formula; symmetry; method; density of electronic states g(E) within roughly 0.4 eV on either side of the Fermi level [states/eV per atom]; Zr2AgAl–Zr2AgIn mixing energy (P4/mmm endmembers as reference) [meV per atom]
Zr6Ag3Al2In; No. 65; HSE03; 0.682; 9.06